According to DFT (r2SCAN), AgGaGe<sub>2</sub>O<sub>6</sub> (C2/c) has an incompressibility of 59 GPa.
According to PET-OMat-S (machine-learned potential), Mn<sub>2</sub>Co<sub>3</sub>Al (Cmmm) has an incompressibility of 194 GPa.
At the MACE-MPA-0 (machine-learned potential) level, CuCoBr<sub>2</sub>I<sub>2</sub> (P1) shows an incompressibility of 6 GPa.
At the r2SCAN+rVV10 level, CaSn<sub>4</sub>Se<sub>5</sub> (I4/m) shows an incompressibility of 54 GPa.